Calculated properties

## full-Heusler Co2GaMn
PET-OMat-S (machine-learned potential) results
conventional cell volume: 184.3 Å³
number of atoms in the cell: 16

## BrNTa4 (P4mm, #99)
GGA-PBE results
conventional cell volume (Z = 1): 102.5 Å³

## La3Ta2Zr5 (P21/m, #11)
r²SCAN results
conventional cell volume: 2130 Å³
number of formula units Z: 8
volume per atom: 26.63 Å³

## Mg2Sc (P-3m1, #164)
r²SCAN results
conventional cell volume: 142.3 Å³
number of formula units Z: 2

## GeSc2Si (Pm, #6)
PET-OMAD-S (machine-learned potential) results
conventional cell volume: 72.31 Å³
number of formula units Z: 1
volume per atom: 18.08 Å³

## Ga4In2Se3Te3 (Cm, #8)
MACE-MPA-0+D3(BJ) (machine-learned potential) results
conventional cell volume: 685.9 Å³
number of atoms in the cell: 24
volume per atom: 28.58 Å³

## fluorite-type O2Sn
MACE-MPA-0 (machine-learned potential) results
conventional cell volume (Z = 4): 132.4 Å³

## Sm2CoAlO6 (R-3)
r2SCAN+U results
conventional cell volume (hexagonal axes, 30 atoms): 312.3 Å³

## CsRb2OsCl8 (P2/m)
r2SCAN+rVV10 results
conventional cell volume: 390.4 Å³
number of atoms in the cell: 12

## AgPS2 (P4mm, #99)
PBEsol+D3 results
conventional cell volume (Z = 1): 70.12 Å³

## NiTaTi2 (P4/mmm, #123)
r²SCAN results
conventional cell volume (Z = 1): 62.09 Å³

## BaCu2Ga2 (I4/mmm)
SevenNet-0 (machine-learned potential) results
conventional cell volume: 213.8 Å³
number of formula units Z: 2